Computed values

| Compound | Symmetry | Functional | Spin moment of Ti [μB] |
|---|---|---|---|
| TiOCl (titanium(III) oxide chloride) | Pmmn, No. 59 | GGA-PBE | 0.00 |
| β-Ti3Au | Pm-3n | HSE06+D3 | 0.46 |